Simulation summary

Calculations on CaSc2Mg (P4mm) with DFT-r2SCAN yield an electric field gradient (EFG) V_zz at calcium nuclei of -1.05 ×10²¹ V/m², a η of the EFG at Ca of 0.00, a magnitude of the Ca quadrupole coupling constant of 1.04 MHz, a maximum calcium nuclear quadrupole resonance (NQR) frequency of 0.223 MHz, an electric field gradient (EFG) V_zz at magnesium nuclei of -0.14 ×10²¹ V/m² and a η of the EFG at Mg of 0.00.
With DFT-r2SCAN, we obtain for tetragonal Mn₂FeZn (P4mm) an electric field gradient (EFG) V_zz at iron nuclei of 0.70 ×10²¹ V/m², a η of the EFG at Fe of 0.00, an electric field gradient (EFG) V_zz at zinc nuclei of -2.76 ×10²¹ V/m², a η of the EFG at Zn of 0.00, a magnitude of the Zn quadrupole coupling constant of 8.13 MHz and a maximum zinc nuclear quadrupole resonance (NQR) frequency of 2.44 MHz.
With r2SCAN+rVV10, we obtain for monoclinic C₁₂H₁₄CoLiN₁₀O₂ (C2/c) an electric field gradient (EFG) V_zz at lithium nuclei of -0.084 ×10²¹ V/m², a η of the EFG at Li of 0.95, a magnitude of the Li quadrupole coupling constant of 0.081 MHz, a maximum lithium nuclear quadrupole resonance (NQR) frequency of 0.046 MHz, an electric field gradient (EFG) V_zz at cobalt nuclei of 0.65 ×10²¹ V/m² and a η of the EFG at Co of 0.52.
Calculations on hexagonal Hf₃AlB₈ (P6/mmm) with DFT-r2SCAN yield an electric field gradient (EFG) V_zz at aluminum nuclei of 0.63 ×10²¹ V/m², a η of the EFG at Al of 0.00, a magnitude of the Al quadrupole coupling constant of 2.23 MHz and a maximum aluminum nuclear quadrupole resonance (NQR) frequency of 0.670 MHz.